Computed values

| Compound | Symmetry | Method | Volume [Å³/atom] |
|---|---|---|---|
| trigonal HfBeBC | P-3m1 | DFT-r2SCAN | 9.5 |
| orthorhombic Sc<sub>2</sub>IrPtGa<sub>4</sub> | Amm2 | DFT-r2SCAN | 16.8 |